monoclinic Ga2 Ge1 Mg1 O6 (P2/c) was studied in PET-MAD, harmonic, at constant volume, on a structure that the potential relaxed and DFT didn't, where its lattice specific heat Cv at 298 K (harmonic phonons, ML potential) equals 181 J/(mol K).
orthorhombic Ca2 O5 Y2 (Pbam) was studied in PET-MAD, harmonic, at constant volume, on a structure that the potential relaxed and DFT didn't, where its lattice specific heat Cv at 298 K (harmonic phonons, ML potential) equals 186.3 J/(mol K).
Within a learned potential, harmonic, at constant volume, without any electrons' part, on a structure that the potential relaxed and DFT didn't, rhombohedral diyttrium carbide (Y₂C) (R-3m) (element: C) is found to have a lattice specific heat Cv at 298 K (harmonic phonons, ML potential) of 66.0 J/(mol K).
Within a learned potential, harmonic, at constant volume, on a structure that the potential relaxed and DFT didn't, orthorhombic B4 Mo2 Ti3 W1 (Amm2) (element: B) is found to have a lattice specific heat Cv at 298 K (harmonic phonons, ML potential) of 189 J/(mol K).
Within PET-OMat, harmonic, at constant volume, on a structure that the potential relaxed and DFT didn't, orthorhombic In1 Mn1 O5 Y1 (Pbam) is found to have a lattice specific heat Cv at 298 K (harmonic phonons, ML potential) of 155.2 J/(mol K).
HgTaHS2 (P-6m2) (element: Ta) was studied in a learned potential, harmonic, at constant volume, without any electrons' part, on a structure that the potential relaxed and DFT didn't, where its lattice specific heat Cv at 298 K (harmonic phonons, ML potential) equals 93.0 J/(mol K).
Within a learned potential, harmonic, at constant volume, without any electrons' part, on a structure that the potential relaxed and DFT didn't, hexagonal magnesium telluride (MgTe) (P6₄22) is found to have a lattice specific heat Cv at 298 K (harmonic phonons, ML potential) of 47.0 J/(mol K).
hexagonal cobalt monogermanide (CoGe) (P-62m) was studied in a learned potential, harmonic, at constant volume, without any electrons' part, on a structure that the potential relaxed and DFT didn't, where its lattice specific heat Cv at 298 K (harmonic phonons, ML potential) equals 45.6 J/(mol K).
tetragonal C1 O4 Ta1 (P4₂/mnm) was studied in PET-MAD, harmonic, at constant volume, on a structure that the potential relaxed and DFT didn't, where its lattice specific heat Cv at 298 K (harmonic phonons, ML potential) equals 99.0 J/(mol K).
Within PET-MAD, harmonic, at constant volume, on a structure that the potential relaxed and DFT didn't, Sc4As2S3 (Immm) is found to have a lattice specific heat Cv at 298 K (harmonic phonons, ML potential) of 206.1 J/(mol K).
orthorhombic C2 N4 Zr1 (Pbcn) was studied in PET-MAD, harmonic, at constant volume, on a structure that the potential relaxed and DFT didn't, where its lattice specific heat Cv at 298 K (harmonic phonons, ML potential) equals 90.3 J/(mol K).
trigonal Al1 N1 Sn1 (P3m1) was studied in PET-MAD, harmonic, at constant volume, on a structure that the potential relaxed and DFT didn't, where its lattice specific heat Cv at 298 K (harmonic phonons, ML potential) equals 55.5 J/(mol K).
Within PET-OMat, harmonic, at constant volume, on a structure that the potential relaxed and DFT didn't, monoclinic Cr1 Ga2 Sc1 Se6 (P2₁/m) is found to have a lattice specific heat Cv at 298 K (harmonic phonons, ML potential) of 236 J/(mol K).
triclinic Nb1 S6 Si1 Sn2 (P1) was studied in PET-MAD, harmonic, at constant volume, on a structure that the potential relaxed and DFT didn't, where its lattice specific heat Cv at 298 K (harmonic phonons, ML potential) equals 223 J/(mol K).
monoclinic Mo1 O5 Sc2 (C2/m) was studied in PET-MAD, harmonic, at constant volume, on a structure that the potential relaxed and DFT didn't, where its lattice specific heat Cv at 298 K (harmonic phonons, ML potential) equals 153.6 J/(mol K).
tetragonal Ba1 C1 V1 (P4/nmm) was studied in PET-OMat, harmonic, at constant volume, on a structure that the potential relaxed and DFT didn't, where its lattice specific heat Cv at 298 K (harmonic phonons, ML potential) equals 59.4 J/(mol K).
Within PET-MAD, harmonic, at constant volume, on a structure that the potential relaxed and DFT didn't, orthorhombic Ge1 O4 Ta1 (Fmm2) is found to have a lattice specific heat Cv at 298 K (harmonic phonons, ML potential) of 111.6 J/(mol K).
Zn8Ti7SiN16 (P1) was studied in a learned potential, harmonic, at constant volume, without any electrons' part, on a structure that the potential relaxed and DFT didn't, where its lattice specific heat Cv at 298 K (harmonic phonons, ML potential) equals 573 J/(mol K).
orthorhombic Mn1 O6 Y3 (Cmc2₁) was studied in PET-OMat, harmonic, at constant volume, on a structure that the potential relaxed and DFT didn't, where its lattice specific heat Cv at 298 K (harmonic phonons, ML potential) equals 205 J/(mol K).
Within a learned potential, harmonic, at constant volume, without any electrons' part, on a structure that the potential relaxed and DFT didn't, orthorhombic Gd1 O6 Rb1 Ti2 (Cmc2₁) is found to have a lattice specific heat Cv at 298 K (harmonic phonons, ML potential) of 195 J/(mol K).
Within a learned potential, harmonic, at constant volume, without any electrons' part, on a structure that the potential relaxed and DFT didn't, orthorhombic Lu3 Te4 (Cmmm) is found to have a lattice specific heat Cv at 298 K (harmonic phonons, ML potential) of 170.8 J/(mol K).
Within PET-MAD, harmonic, at constant volume, on a structure that the potential relaxed and DFT didn't, orthorhombic In1 Mg1 N1 (Imma) is found to have a lattice specific heat Cv at 298 K (harmonic phonons, ML potential) of 61.5 J/(mol K).
rhombohedral Co1 Ge6 Na9 O18 (R3c) was studied in a learned potential, harmonic, at constant volume, on a structure that the potential relaxed and DFT didn't, where its lattice specific heat Cv at 298 K (harmonic phonons, ML potential) equals 646 J/(mol K).
hexagonal Cu1 H6 Ra1 Rh1 (P6₃/m) was studied in PET-MAD, harmonic, at constant volume, on a structure that the potential relaxed and DFT didn't, where its lattice specific heat Cv at 298 K (harmonic phonons, ML potential) equals 117.0 J/(mol K).
Within a learned potential, harmonic, at constant volume, without any electrons' part, on a structure that the potential relaxed and DFT didn't, Cu2HgSiS4 (Pmn21) (element: Hg) is found to have a lattice specific heat Cv at 298 K (harmonic phonons, ML potential) of 175.2 J/(mol K).
Within PET-OMat, harmonic, at constant volume, on a structure that the potential relaxed and DFT didn't, trigonal Cr1 Ga3 Te6 (P-31m) is found to have a lattice specific heat Cv at 298 K (harmonic phonons, ML potential) of 241 J/(mol K).
Within PET-MAD, harmonic, at constant volume, on a structure that the potential relaxed and DFT didn't, MgAl2TiO6 (P63mc) is found to have a lattice specific heat Cv at 298 K (harmonic phonons, ML potential) of 172 J/(mol K).
Within PET-MAD, harmonic, at constant volume, on a structure that the potential relaxed and DFT didn't, hexagonal Co1 Cu2 Se3 (P6₃/mmc) is found to have a lattice specific heat Cv at 298 K (harmonic phonons, ML potential) of 140.4 J/(mol K).
tetragonal Bi4 Ni1 Y2 (P-4m2) was studied in PET-MAD, harmonic, at constant volume, on a structure that the potential relaxed and DFT didn't, where its lattice specific heat Cv at 298 K (harmonic phonons, ML potential) equals 170.8 J/(mol K).
Within PET-OMat, harmonic, at constant volume, on a structure that the potential relaxed and DFT didn't, Ag2InSbO6 (Pnnn) is found to have a lattice specific heat Cv at 298 K (harmonic phonons, ML potential) of 207 J/(mol K).
monoclinic Co1 O6 Pd2 Zr1 (C2/m) was studied in PET-OMat, harmonic, at constant volume, on a structure that the potential relaxed and DFT didn't, where its lattice specific heat Cv at 298 K (harmonic phonons, ML potential) equals 196 J/(mol K).
Sr2SnO4 (Pbam) was studied in a learned potential, harmonic, at constant volume, without any electrons' part, on a structure that the potential relaxed and DFT didn't, where its lattice specific heat Cv at 298 K (harmonic phonons, ML potential) equals 142.8 J/(mol K).